## tetragonal BaMo₄O₁₆P₂ (space group No. 121)
r2SCAN results
unit cell volume: 628.8 Å³
number of atoms in the cell: 46

## orthorhombic NiPtCo (space group No. 44)
PBE results
unit cell volume: 75.84 Å³
number of atoms in the cell: 6
volume per atom: 12.64 Å³

## rhombohedral SnTiCo₂O₆ (space group No. 146)
PET-OMat-S (machine-learned potential) results
cell volume V (hexagonal axes, 30 atoms): 335.4 Å³

## HfZrMoNi (space group P4mm)
BEEF-vdW results
unit-cell volume (4 atoms): 70.39 Å³

## trigonal AlGeO₃ (space group No. 162)
PET-MAD-S 1.6 (machine-learned potential) results
cell volume V: 116.9 Å³
number of atoms in the cell: 10
volume per atom: 11.69 Å³

## hexagonal Ta₃RuS₆ (space group No. 182)
r2SCAN results
cell volume: 342.8 Å³
number of atoms in the cell: 20

## Mn(OH)3 (space group P63)
r2SCAN+rVV10 results
cell volume V: 102.5 Å³
number of formula units Z: 2
volume per atom: 7.320 Å³

## monoclinic Zr₃NbSi₂Ge₂ (space group No. 6)
PET-MAD-S 1.6 (machine-learned potential) results
cell volume: 140.5 Å³
number of atoms in the cell: 8